DFT results

Crystal, Symmetry, Functional, Result
HgCd₂PbSe₄, "Aem2, orthorhombic", DFT (PBEsol), conventional cell volume (32 atoms) 987.9 Å³
MgTiN2, R-3m, DFT (r2SCAN), conventional cell volume (hexagonal axes) 117.0 Å³; number of formula units Z 3; volume per atom 9.750 Å³
PdTe₂ (palladium ditelluride), "P3̄m1, trigonal", PBE0, conventional cell volume (Z = 1) 74.04 Å³
CdSnO₃ (cadmium metastannate), "Pnma, orthorhombic", DFT (r2SCAN), conventional cell volume (Z = 4) 244.3 Å³
Pd₆Ge₂P, "P3, trigonal", DFT (r2SCAN), conventional cell volume (18 atoms) 265.5 Å³
Ba3Sr3S2Se4, C2, DFT (r2SCAN), conventional cell volume 782.3 Å³; number of formula units Z 2
SrPd3In2, P6/mmm, DFT (r2SCAN), conventional cell volume (6 atoms) 126.8 Å³; volume per atom 21.14 Å³
Zn₄PdY, "R3m, rhombohedral", DFT (PBEsol), conventional cell volume (hexagonal axes) 292.1 Å³; number of formula units Z 3; volume per atom 16.23 Å³
AlCoRuTa, "P4mm, tetragonal", PET-OMat-S (machine-learned potential), conventional cell volume 56.31 Å³; number of formula units Z 1
NiCoMn, "P3m1, trigonal", MEAM (force field), conventional cell volume 34.16 Å³; number of atoms in the cell 3
SnCdPbS₃, "P3m1, trigonal", DFT (r2SCAN), conventional cell volume (Z = 1) 142.6 Å³
Cd₅Au₃Ti₄, "P4/mmm, tetragonal", r²SCAN+rVV10, conventional cell volume (Z = 1) 221.3 Å³
Ga₃Co₆Fe, "P2₁/m, monoclinic", DFT (r2SCAN), conventional cell volume 231.6 Å³; number of formula units Z 2
WSeTe, "P3̄m1, trigonal", PET-OMat-S+D3(BJ) (machine-learned potential), conventional cell volume (Z = 2) 133.3 Å³
HfMoO4(TeO3), P21/m, r²SCAN+D4, conventional cell volume 336.2 Å³; number of atoms in the cell 20
Hf₃N₄ (trihafnium tetranitride), "C2/m, monoclinic", MACE-MPA-0 (machine-learned potential), conventional cell volume 183.1 Å³; number of atoms in the cell 14